{"formula": "PmMgGe", "sg": "I4/mmm, no. 139", "xc": "r²SCAN", "minimum eigenvalue of the electron-phonon resistivity tensor ρ_e-ph at room temperature [micro-ohm cm]": 38.13}
{"formula": "Ti2NbBi", "sg": "P4/mmm, no. 123", "xc": "GGA-PBEsol", "minimum eigenvalue of the electron-phonon resistivity tensor ρ_e-ph at room temperature [micro-ohm cm]": 21.32, "ρ_max/ρ_min over crystal directions": 1.66, "phonon contribution to the electrical resistivity at 77 K (Ziman formula) [micro-ohm cm]": 3.65, "phonon-limited temperature coefficient of resistivity α (300 K) [% per K]": 0.375, "electron momentum relaxation time at room temperature (Drude model) [fs]": 11.3, "Drude plasma frequency ω_p from PBEsol [eV]": 3.86}
{"formula": "Nb4Cu3", "sg": "P6/mmm, no. 191", "xc": "r²SCAN", "minimum eigenvalue of the electron-phonon resistivity tensor ρ_e-ph at room temperature [micro-ohm cm]": 24.78}